* Zn3RuSr (C2/m): r²SCAN unit cell volume 389.8 Å³, number of formula units Z 4, volume per atom 19.49 Å³
* PaI3Br (C2/m): r2SCAN+rVV10 unit cell volume (20 atoms) 859.6 Å³
* Zn2Ge3O8 (C2/m): rigid-ion Morse (force field) unit cell volume 270.2 Å³, number of formula units Z 2, volume per atom 10.39 Å³
* Ga3Al3P4As2 (P3m1): PET-OMAD-S (machine-learned potential) unit cell volume 253.2 Å³, number of atoms in the cell 12
* PdAuSb2 (P-3m1): LDA+SOC unit cell volume 84.37 Å³, number of atoms in the cell 4, volume per atom 21.09 Å³
* PbZn2O3 (Immm): optB88-vdW unit cell volume 154.2 Å³, number of atoms in the cell 12, volume per atom 12.85 Å³
* Sn6MgLa (P4/mmm): r²SCAN unit cell volume 212.5 Å³, number of atoms in the cell 8
* Nb4MoN5 (P-6m2): HISS unit cell volume (10 atoms) 104.1 Å³
* Ni3Ru5 (Im-3m): GGA-PBEsol unit cell volume 199.6 Å³, number of formula units Z 2, volume per atom 12.47 Å³
* scheelite-type lead tungstate (I41/a): PET-OMATPES (a learned potential that was trained on r2SCAN), at its own relaxed structure and not DFT's unit cell volume 362.6 Å³, number of atoms in the cell 24
* MgSiP2 (magnesium silicon phosphide) (P3m1): PET-OMat-S (machine-learned potential) unit cell volume 86.48 Å³, number of atoms in the cell 4
* KNaHOCl (Pm): r²SCAN unit cell volume 180.9 Å³, number of formula units Z 2
* Ge4As3PSe4 (P1): r2SCAN+D3(BJ) unit cell volume 294.6 Å³, number of formula units Z 1, volume per atom 24.55 Å³
* TiNbWAg (Pmmm): AM05 unit cell volume (4 atoms) 65.17 Å³
* PtB8O6 (P-3): r²SCAN unit cell volume 175.7 Å³, number of atoms in the cell 15
* Ni2CoTi2Si4 (P3m1): r²SCAN unit cell volume 123.6 Å³, number of atoms in the cell 9